Simulation summary

Ti2Pd (Fmmm, orthorhombic); DFT-HSE06; unit cell volume: 190.4 Å³; number of atoms in the cell: 12
Ti2RuSi2 (Immm, orthorhombic); PET-OMat-S (machine-learned potential); unit cell volume: 148.6 Å³; number of formula units Z: 2; volume per atom: 14.86 Å³
BaHgS2 (Pmc21, orthorhombic); BEEF-vdW; unit cell volume (Z = 4): 472.5 Å³; volume per atom: 29.53 Å³
CsCuZrS3 (Cmcm, orthorhombic); vdW-DF3-opt2; unit cell volume (Z = 4): 560.9 Å³
Mo3Ru (Pm-3n, cubic); DFT-HSE06; unit cell volume: 119.6 Å³; number of atoms in the cell: 8; volume per atom: 14.95 Å³
LiBa2GaS4 (P21/m); r2SCAN+rVV10; unit cell volume (16 atoms): 395.2 Å³; volume per atom: 24.70 Å³
NaCu3Se2 (C2/m); DFT-r2SCAN; unit cell volume (Z = 4): 437.5 Å³
hexagonal MgB2; r2SCAN-L; unit cell volume: 28.32 Å³; number of atoms in the cell: 3